DFT results

Compound  Symmetry  Method  Remark  Total magnetic moment per formula unit [Bohr magnetons]
F12NiPd3Rb4  R-3m, rhombohedral  r2SCAN+U  -  0.00
FeMo4Ta5  P4/mmm, tetragonal  r2SCAN  the magnetic order is undecided  0.00
Ba24Hf5ReO36  P-3  r2SCANh  the magnetic order is undecided  3.00
LiMn2O4  Fd-3m, cubic  PBE  -  5.00
Ti2FeHg2  I4/mmm  r2SCAN  -  0.00
GeHfS  P4/nmm, tetragonal  r2SCAN  -  0.00
Hg2Na2Sm3Tl2  I4/mmm, tetragonal  r2SCAN  4f moments left out  0.52
Bi12In19IrO48  P1, triclinic  r2SCANh  -  0.00
NSSc2  Fd-3m, cubic  r2SCAN  -  0.00
V2Ni5Ir  Pbam  r2SCAN  -  0.00
Cu3AsSe3S  Cm  r2SCAN  -  0.00
KTeF5  Pbcm  r2SCAN  -  0.00
CaGeMn3O8  Cm, monoclinic  r2SCAN  -  1.00
Hf6N  R-3  r2SCAN  -  0.00
F3Mn  I4/m, tetragonal  r2SCAN+U  -  4.0
ZrV6Pb2O18  P1  r2SCAN  -  0.00